| formula | symmetry | method | cell volume (14 atoms) [Å³] | volume per atom [Å³] |
|---|---|---|---|---|
| trigonal Au3KCsAs2 | P-3m1 | r²SCAN+rVV10 | 446.7 | 31.91 |